Calculated properties

- CuO (space group P6_3mc): DFT-r2SCAN unit cell volume (Z = 2) 44.52 Å³, volume per atom 11.13 Å³